{"formula": "CaZn2CoTe4", "sg": "Pmn21", "xc": "r2SCAN", "volume of the conventional unit cell [Å³]": 2322, "number of formula units Z": 10}
{"formula": "Ge2Sn7C3", "sg": "Cm", "xc": "PBEsol", "volume of the conventional unit cell [Å³]": 506.1, "number of atoms in the cell": 24}
{"formula": "antiperovskite La3InC", "xc": "r2SCAN", "volume of the conventional unit cell (5 atoms) [Å³]": 144.8, "volume per atom [Å³]": 28.97}
{"formula": "Sc2TiRh3", "sg": "Cmmm", "xc": "HSE06", "volume of the conventional unit cell [Å³]": 191.0, "number of formula units Z": 2}
{"formula": "TiPt5Ga", "sg": "P4/mmm", "xc": "r2SCAN", "volume of the conventional unit cell (Z = 1) [Å³]": 109.8}
{"formula": "Hf2CuGa3", "sg": "Cm", "xc": "r2SCAN", "volume of the conventional unit cell (12 atoms) [Å³]": 196.3}
{"formula": "CO2", "sg": "C2221", "xc": "PBE", "volume of the conventional unit cell (24 atoms) [Å³]": 196.3}
{"formula": "NaMnSbO4", "sg": "Imma", "xc": "r2SCAN+U", "volume of the conventional unit cell (Z = 4) [Å³]": 353.4, "volume per atom [Å³]": 12.62}